BiSbTe3 (space group Pmn2_1, #31) by PET-MAD-S 1.6+D3(BJ) (machine-learned potential) → cell volume V 685.7 Å³, number of atoms in the cell 20, volume per atom 34.28 Å³
Ce4H(NH2)3N4 (space group P1, #1) by GGA-PBEsol → cell volume V (Z = 1) 192.4 Å³, volume per atom 10.69 Å³
ordered Si0.5Ge2.5N4 (space group R-3m, #166) by SevenNet-0 (machine-learned potential) → cell volume V (hexagonal axes, 42 atoms) 418.0 Å³
ordered Sc0.75Ga0.25N (space group Cmmm, #65) by PET-OMat-S (machine-learned potential) → cell volume V 178.7 Å³, number of atoms in the cell 16
ZnSiSbAs (space group Cc, #9) by r²SCAN → cell volume V (16 atoms) 388.8 Å³
ZnAs2 (space group P-3m1) by HSE → cell volume V 57.62 Å³, number of atoms in the cell 3
InGa4AsP4 (space group Imm2, #44) by HSE → cell volume V 437.4 Å³, number of formula units Z 2
In3Au (space group Fm-3m, #225) by r²SCAN → cell volume V (Z = 4) 377.8 Å³, volume per atom 23.61 Å³
Mg2Zn3STe4 (space group R3m, #160) by PET-MAD-S 1.6 (machine-learned potential) → cell volume V (hexagonal axes) 856.3 Å³, number of atoms in the cell 30, volume per atom 28.54 Å³
Ti4NbO5 (space group C2/m, #12) by r²SCAN → cell volume V 218.6 Å³, number of atoms in the cell 20
Li5Cd2 (space group R-3m, #166) by PET-OMat-S (machine-learned potential) → cell volume V (hexagonal axes, 21 atoms) 384.8 Å³
La2Ir3Ni (space group R-3m, #166) by GGA-PBEsol → cell volume V (hexagonal axes) 321.1 Å³, number of atoms in the cell 18
Pd8Ge (space group I4/mmm, #139) by r²SCAN → cell volume V (18 atoms) 266.6 Å³
Ni3GeTe2 (space group P6_3/mmc, #194) by rev-vdW-DF2 → cell volume V (12 atoms) 217.9 Å³, volume per atom 18.15 Å³
VPd6Au (space group P4/mmm) by r²SCAN → cell volume V (Z = 1) 119.8 Å³, volume per atom 14.98 Å³
AuIn (space group P6_3/mmc, #194) by WC → cell volume V 88.88 Å³, number of atoms in the cell 4
Cu21OTe16 (space group Pm, #6) by r²SCAN → cell volume V (38 atoms) 793.8 Å³, volume per atom 20.89 Å³
LiGaO2 (space group I4_1/amd, #141) by SCAN+rVV10 (remark: doubtful: the cell isn't fully relaxed) → cell volume V (16 atoms) 137.4 Å³, volume per atom 8.584 Å³
Nb4Mn2Ir4NiPtAl4 (space group I-42m, #121) by GGA-PBEsol → cell volume V 457.5 Å³, number of atoms in the cell 32, volume per atom 14.30 Å³
wurtzite GaP (space group P63mc) by GFN1-xTB (tight binding) → cell volume V (Z = 2) 90.12 Å³
SnPt3Se8 (space group C2/m, #12) by rev-vdW-DF2 → cell volume V 539.9 Å³, number of atoms in the cell 24
Cu6PtNi (space group P4/mmm, #123) by GGA-PBEsol → cell volume V (8 atoms) 94.13 Å³
LaRu2GeAs (space group I4mm, #107) by r²SCAN → cell volume V (Z = 2) 187.3 Å³
rock-salt PbTe by GGA-PBEsol → cell volume V (Z = 4) 267.5 Å³
InAs (space group Pa-3, #205) by PBEsol+D3(BJ) → cell volume V 402.5 Å³, number of atoms in the cell 16
DyRh4Pb (space group F-43m, #216) by r²SCAN → cell volume V (Z = 4) 415.7 Å³
LaNiSnSi (space group Cmcm) by PET-OMat-S (machine-learned potential) → cell volume V 334.8 Å³, number of atoms in the cell 16, volume per atom 20.93 Å³
CoAuInSb (space group Pmn2_1, #31) by r²SCAN → cell volume V 157.8 Å³, number of atoms in the cell 8
ZnAl2Se4 (space group I-42m, #121) by HSE → cell volume V 336.8 Å³, number of formula units Z 2, volume per atom 24.06 Å³
Cd2Mg2STe3 (space group P3m1) by r²SCAN → cell volume V (8 atoms) 253.5 Å³
Cu2InAlSe3S (space group P1) by r²SCAN → cell volume V 177.4 Å³, number of formula units Z 1
In2TeP (space group R-3m) by SevenNet-0 (machine-learned potential) → cell volume V (hexagonal axes) 312.0 Å³, number of atoms in the cell 12